1. La2 Sc1 Sn1 (P4/mmm): DFT-r2SCAN wavelength at the reflectance minimum 420 nm, reflectance at the dip 43 %
2. Ca1 Cu1 Sn2 (Cmcm): DFT-r2SCAN wavelength at the reflectance minimum 530 nm, reflectance at the dip 52 %
3. Au1 Ca1 Ga1 Mg1 (Amm2): DFT-r2SCAN wavelength at the reflectance minimum 620 nm, reflectance at the dip 52 %
4. Ti3Rh4Cu (P4/mmm): DFT-r2SCAN wavelength at the reflectance minimum 570 nm, reflectance at the dip 51 %
5. ordered NiGa₀.₈Al₀.₂ (P4/mmm): DFT-r2SCAN wavelength at the reflectance minimum 630 nm, reflectance at the dip 36 %
6. Cu1 Ga1 Pd1 Ti1 (F4̄3m): DFT-r2SCAN wavelength at the reflectance minimum 500 nm, reflectance at the dip 39 %
7. As2 Ni2 Pa1 Th1 (P3̄m1): DFT-r2SCAN wavelength at the reflectance minimum 630 nm, reflectance at the dip 45 %
8. Ta2Pd9Ag (P4/mmm): DFT-r2SCAN wavelength at the reflectance minimum 420 nm, reflectance at the dip 58 %
9. K3Sr(BO3)2 (P-3m1): DFT-r2SCAN wavelength at the reflectance minimum 680 nm, reflectance at the dip 2 %
10. Au1 Na1 Te1 (P6₃/mmc): r²SCAN+rVV10 wavelength at the reflectance minimum 720 nm, reflectance at the dip 27 %
11. Pd1 Y2 Zn7 (P4̄m2): DFT-r2SCAN wavelength at the reflectance minimum 400 nm, reflectance at the dip 36 %
12. Al1 Ge1 Hf4 N2 (P6̄m2): DFT-r2SCAN wavelength at the reflectance minimum 540 nm, reflectance at the dip 49 %